* DyMn2O6 (P-31m): DFT (PBEsol) unit cell volume 97.08 Å³, number of formula units Z 1
* Ag2ZnGeS4 (Pc): hybrid DFT (HSE06) cell volume V (Z = 2) 349.9 Å³
* calcite-type indium borate: DFT (PBEsol) unit cell volume (hexagonal axes) 315.4 Å³, number of atoms in the cell 30
* vanadium pentoxide (I4/mmm): CHGNet 0.3.0 (machine-learned potential) cell volume V (Z = 2) 222.9 Å³
* rock-salt LaSe (Fm-3m): DFT (PBEsol) conventional cell volume 218.2 Å³, number of atoms in the cell 8, volume per atom 27.28 Å³
* Al4NP2Sb (P-4m2): hybrid DFT (HSE06) volume of the conventional unit cell 152.0 Å³, number of formula units Z 1
* La4FeIr5 (C2/m): DFT (PBEsol) unit cell volume 419.2 Å³, number of atoms in the cell 20, volume per atom 20.96 Å³
* GaCr5S8 (Cm): DFT (r2SCAN) unit cell volume 512.4 Å³, number of atoms in the cell 28
* Sr2CoCuP2 (P-6m2): DFT (r2SCAN) unit cell volume (6 atoms) 120.7 Å³
* NbV2O6 (Pmn21): PBE+U unit cell volume 197.3 Å³, number of atoms in the cell 18
* SrGa2P2 (R-3m): DFT (r2SCAN) cell volume V (hexagonal axes) 335.7 Å³, number of atoms in the cell 15
* NaRbTeSe (P3m1): N12-SX volume of the unit cell 152.1 Å³, number of formula units Z 1
* Na3AgO (Pm-3m): DFT (r2SCAN) unit cell volume 96.90 Å³, number of formula units Z 1
* Lu2Y2C3 (Cmmm): r2SCAN+rVV10 unit cell volume (14 atoms) 248.9 Å³, volume per atom 17.78 Å³
* In2Al4As5P (P3m1): DFT (r2SCAN) unit-cell volume (12 atoms) 290.4 Å³
* CaZr3Se6Cl2 (R-3m): r2SCAN+rVV10 unit-cell volume (hexagonal axes, Z = 3) 942.5 Å³
* Ca4AlAs (P4/mmm): DFT-LDA unit cell volume (6 atoms) 178.7 Å³
* Hf3Ir3Ge2 (Cmcm): DFT (r2SCAN) conventional cell volume (32 atoms) 559.7 Å³
* SnSiC2 (Imm2): DFT (PBE) unit cell volume 236.7 Å³, number of atoms in the cell 16
* LiCuCdS2 (P3m1): DFT (r2SCAN) volume of the conventional unit cell (5 atoms) 91.15 Å³
* SrOsF6 (R-3m): DFT (PBEsol) volume of the conventional unit cell (hexagonal axes) 320.0 Å³, number of atoms in the cell 24
* TiMn2Rh (P4/nmm): DFT (r2SCAN) cell volume (8 atoms) 118.4 Å³
* W31Sn (Fm-3m): DFT (r2SCAN) cell volume V (Z = 4) 2049 Å³, volume per atom 16.01 Å³
* LaCo2 (P6/mmm): DFT (r2SCAN) conventional cell volume (Z = 1) 59.25 Å³
* GeSiO4 (C2): PET-OMat-S (machine-learned potential) volume of the conventional unit cell 390.6 Å³, number of formula units Z 4
* In2AlPAs2 (P3m1): PET-OMAD-S (machine-learned potential) volume of the unit cell 152.8 Å³, number of formula units Z 1
* Al3GaAs4 (P-43m): DFT (PBEsol) unit cell volume (8 atoms) 183.0 Å³
* HfZr4TiN6 (Pm): DFT (PBEsol) cell volume V (Z = 1) 136.1 Å³
* 1T-tin disulfide: DFT-LDA volume of the unit cell (3 atoms) 64.97 Å³
* Ga2RuIr (Fm-3m): DFT (r2SCAN) unit-cell volume 217.5 Å³, number of formula units Z 4
* LaAs (Cmcm): DFT (r2SCAN) cell volume 226.5 Å³, number of atoms in the cell 8
* Cu2P8Se3I2 (Pbcm): r2SCAN+rVV10 unit cell volume (60 atoms) 1553 Å³